DFT results

| compound | symmetry | theory | result |
|---|---|---|---|
| FePtCu2 intermetallic | #25 | DFT-r2SCAN | E_hull 70 meV/atom; atomization energy per atom 4.64 eV atom⁻¹; electronic DOS g(E_F) 0.47 per eV per atom; Sommerfeld parameter γ from the bare DOS at E_F 4.40 mJ/(mol K²); ρ_calc 12.25 g/cm^3; E_form (SOC) -0.100 eV atom⁻¹ |
| CrRu5Ir6 | Cmmm | DFT-r2SCAN | E_hull 56 meV/atom; atomization energy per atom 6.54 eV atom⁻¹; electronic DOS g(E_F) 0.89 per eV per atom; Sommerfeld parameter γ from the bare DOS at E_F 25.1 mJ/(mol K²); ρ_calc 17.14 g/cm^3; E_form (SOC) -0.070 eV atom⁻¹ |
| Ta4NiPt intermetallic | #124 | DFT-r2SCAN | E_hull 58 meV/atom; atomization energy per atom 7.37 eV atom⁻¹; electronic DOS g(E_F) 0.72 per eV per atom; Sommerfeld parameter γ from the bare DOS at E_F 10.20 mJ/(mol K²); ρ_calc 16.36 g/cm^3; E_form (SOC) -0.361 eV atom⁻¹ |
| Ca8Ir2Ga intermetallic | #12 | DFT-r2SCAN | E_hull 69 meV/atom; atomization energy per atom 3.35 eV atom⁻¹; electronic DOS g(E_F) 0.82 per eV per atom; Sommerfeld parameter γ from the bare DOS at E_F 21.2 mJ/(mol K²); ρ_calc 3.99 g/cm^3; E_form (SOC) -0.265 eV atom⁻¹ |
| WMnRh2 intermetallic | #123 | DFT-r2SCAN | E_hull 131 meV/atom; atomization energy per atom 5.70 eV atom⁻¹; electronic DOS g(E_F) 0.77 per eV per atom; Sommerfeld parameter γ from the bare DOS at E_F 7.24 mJ/(mol K²); ρ_calc 13.13 g/cm^3; E_form (SOC) -0.173 eV atom⁻¹ |
| Sb5Se | #44 | r2SCAN+rVV10 | E_hull 96 meV/atom; atomization energy per atom 2.76 eV atom⁻¹; electronic DOS g(E_F) 0.50 per eV per atom; Sommerfeld parameter γ from the bare DOS at E_F 7.02 mJ/(mol K²); ρ_calc 6.56 g/cm^3; E_form (SOC) 0.015 eV atom⁻¹ |
| scandium magnesium tin nitride Sc2MgSnN | #123 | DFT-r2SCAN | E_hull 88 meV/atom; atomization energy per atom 4.67 eV atom⁻¹; electronic DOS g(E_F) 0.41 per eV per atom; Sommerfeld parameter γ from the bare DOS at E_F 4.80 mJ/(mol K²); ρ_calc 4.78 g/cm^3; E_form (SOC) -1.103 eV atom⁻¹ |
| zirconium osmium chloride Zr6OsCl15 | #229 | r2SCAN+rVV10 | E_hull 4 meV/atom; atomization energy per atom 4.91 eV atom⁻¹; electronic DOS g(E_F) 0.40 per eV per atom; Sommerfeld parameter γ from the bare DOS at E_F 20.9 mJ/(mol K²); ρ_calc 3.85 g/cm^3; E_form (SOC) -1.997 eV atom⁻¹ |
| Ba5Al | P4/mmm | DFT-r2SCAN | E_hull 28 meV/atom; atomization energy per atom 2.36 eV atom⁻¹; electronic DOS g(E_F) 0.48 per eV per atom; Sommerfeld parameter γ from the bare DOS at E_F 6.78 mJ/(mol K²); ρ_calc 3.50 g/cm^3 |
| Mg8Pt2Ag intermetallic | #44 | DFT-r2SCAN | E_hull 53 meV/atom; atomization energy per atom 2.98 eV atom⁻¹; electronic DOS g(E_F) 0.35 per eV per atom; Sommerfeld parameter γ from the bare DOS at E_F 9.1 mJ/(mol K²); ρ_calc 5.50 g/cm^3; E_form (SOC) -0.428 eV atom⁻¹ |
| potassium neptunium fluoride K5Np2F12 | #2 | r2SCAN+U | E_hull 48 meV/atom; electronic DOS g(E_F) 0.46 per eV per atom; Sommerfeld parameter γ from the bare DOS at E_F 20.7 mJ/(mol K²); ρ_calc 4.31 g/cm^3; density of states at the Fermi energy including spin-orbit interaction 0.51 per eV per atom |
| Sc4NiPt2Zn intermetallic | #166 | DFT-r2SCAN | E_hull 11 meV/atom; atomization energy per atom 5.09 eV atom⁻¹; electronic DOS g(E_F) 0.66 per eV per atom; Sommerfeld parameter γ from the bare DOS at E_F 12.48 mJ/(mol K²); ρ_calc 8.31 g/cm^3; E_form (SOC) -0.890 eV atom⁻¹ |
| LaScMg6 intermetallic | #123 | DFT-r2SCAN | E_hull 75 meV/atom; atomization energy per atom 2.30 eV atom⁻¹; electronic DOS g(E_F) 0.94 per eV per atom; Sommerfeld parameter γ from the bare DOS at E_F 17.76 mJ/(mol K²); ρ_calc 2.68 g/cm^3 |
| TiNbFe2 intermetallic | #123 | DFT-r2SCAN | E_hull 88 meV/atom; atomization energy per atom 5.19 eV atom⁻¹; electronic DOS g(E_F) 0.82 per eV per atom; Sommerfeld parameter γ from the bare DOS at E_F 7.68 mJ/(mol K²); ρ_calc 7.44 g/cm^3 |
| magnesium aluminum silicide Mg17Al11Si | #8 | DFT-r2SCAN | E_hull 28 meV/atom; atomization energy per atom 2.54 eV atom⁻¹; electronic DOS g(E_F) 0.32 per eV per atom; Sommerfeld parameter γ from the bare DOS at E_F 21.8 mJ/(mol K²); ρ_calc 2.16 g/cm^3 |
| Sr11Ca intermetallic | #123 | DFT-r2SCAN | E_hull 9 meV/atom; atomization energy per atom 1.81 eV atom⁻¹; electronic DOS g(E_F) 0.66 per eV per atom; Sommerfeld parameter γ from the bare DOS at E_F 18.7 mJ/(mol K²); ρ_calc 2.49 g/cm^3 |
| CaAu3Zn2 intermetallic | #63 | DFT-r2SCAN | E_hull 33 meV/atom; atomization energy per atom 3.05 eV atom⁻¹; electronic DOS g(E_F) 0.31 per eV per atom; Sommerfeld parameter γ from the bare DOS at E_F 4.38 mJ/(mol K²); ρ_calc 10.51 g/cm^3; E_form (SOC) -0.506 eV atom⁻¹ |
| SrPd2Sn3 intermetallic | #12 | DFT-r2SCAN | E_hull 57 meV/atom; atomization energy per atom 3.89 eV atom⁻¹; electronic DOS g(E_F) 0.33 per eV per atom; Sommerfeld parameter γ from the bare DOS at E_F 4.68 mJ/(mol K²); ρ_calc 7.72 g/cm^3; E_form (SOC) -0.590 eV atom⁻¹ |
| La2Rh3IrGe4 | P-4m2 | DFT-r2SCAN | E_hull 19 meV/atom; atomization energy per atom 5.61 eV atom⁻¹; electronic DOS g(E_F) 0.58 per eV per atom; Sommerfeld parameter γ from the bare DOS at E_F 13.7 mJ/(mol K²); ρ_calc 9.54 g/cm^3; E_form (SOC) -0.920 eV atom⁻¹ |
| tantalum palladium phosphide TaPdP2 | #62 | DFT-r2SCAN | E_hull 51 meV/atom; atomization energy per atom 5.42 eV atom⁻¹; electronic DOS g(E_F) 0.26 per eV per atom; Sommerfeld parameter γ from the bare DOS at E_F 2.48 mJ/(mol K²); ρ_calc 9.69 g/cm^3; E_form (SOC) -0.708 eV atom⁻¹ |
| MgIn2Ga3 intermetallic | #15 | DFT-r2SCAN | E_hull 110 meV/atom; atomization energy per atom 2.47 eV atom⁻¹; electronic DOS g(E_F) 0.37 per eV per atom; Sommerfeld parameter γ from the bare DOS at E_F 5.22 mJ/(mol K²); ρ_calc 6.03 g/cm^3 |
| yttrium nickel gallium germanide Y2Ni4Ga3Ge | #115 | DFT-r2SCAN | E_hull 35 meV/atom; atomization energy per atom 4.54 eV atom⁻¹; electronic DOS g(E_F) 0.51 per eV per atom; Sommerfeld parameter γ from the bare DOS at E_F 12.1 mJ/(mol K²); ρ_calc 7.23 g/cm^3 |
| Ta4Nb3Ni6 intermetallic | #166 | DFT-r2SCAN | E_hull 4 meV/atom; atomization energy per atom 6.33 eV atom⁻¹; electronic DOS g(E_F) 1.03 per eV per atom; Sommerfeld parameter γ from the bare DOS at E_F 31.7 mJ/(mol K²); ρ_calc 12.13 g/cm^3; E_form (SOC) -0.252 eV atom⁻¹ |
| Li2HgPb intermetallic | #123 | DFT-r2SCAN | E_hull 5 meV/atom; atomization energy per atom 1.95 eV atom⁻¹; electronic DOS g(E_F) 0.30 per eV per atom; Sommerfeld parameter γ from the bare DOS at E_F 2.80 mJ/(mol K²); ρ_calc 8.73 g/cm^3; E_form (SOC) -0.374 eV atom⁻¹ |